Simulation summary

crystal	space group	theory	result
Ti2Ac3LiO9	P-3m1	r²SCAN	O 2p PDOS per atom integrated over occupied states 4.8; oxygen 2p band centre (filled states only, valence band top at zero) -1.94 eV
RhScBi2O6	P21/c	r²SCAN	Bi 6s PDOS per atom integrated over occupied states 1.8; bismuth 6s band centre (filled states only, valence band top at zero) -9.22 eV; Bi 6p PDOS per atom integrated over occupied states 1.3; bismuth 6p band centre (filled states only, valence band top at zero) -4.87 eV; Sc 3d PDOS per atom integrated over occupied states 1.2; scandium 3d band centre (filled states only, valence band top at zero) -4.29 eV
orthorhombic CuGeO3	Pmma	r²SCAN+U+rVV10	O 2p PDOS per atom integrated over occupied states 5.1; oxygen 2p band centre (filled states only, valence band top at zero) -3.29 eV
HfGeTe	P4/nmm	r²SCAN+rVV10	Hf 5d PDOS per atom integrated over occupied states 3.1; Ge 4s PDOS per atom integrated over occupied states 1.3; band center ε_4s − EF of occupied Ge states -8.91 eV; Ge 4p PDOS per atom integrated over occupied states 2.8; Te 5s PDOS per atom integrated over occupied states 1.7; band center ε_5s − EF of occupied Te states -11.71 eV